Computed values

| crystal | symmetry | theory | superconducting temperature by isotropic Eliashberg theory in r2SCAN [K] |
|---|---|---|---|
| zirconium niobium boride ZrNbB3 | Cmcm | isotropic Eliashberg theory in r2SCAN | 0.0 |
| Sm-Bi compound Sm3Bi4 | P4/nmm | isotropic Eliashberg theory in r2SCAN | 5.4 |
| YAuZn4 | P-6m2 | isotropic Eliashberg theory in r2SCAN | 2.0 |